Simulation summary

Within HSE, SrLaNi2Sb2 [#164] is found to have a unit-cell volume of 146.7 Å³ and a number of atoms in the cell of 6.
Pd8Ge [I4/mmm] was studied in r²SCAN, where its unit-cell volume equals 266.6 Å³ and its number of atoms in the cell equals 18.